DFT results

crystal & space group & method & minimum optical phonon frequency ω_min at the Γ point (imaginary modes negative) [cm^-1] \\
\hline
LiTlS & P3m1, #156 & PET-OMat-S (machine-learned potential) & 91.42 \\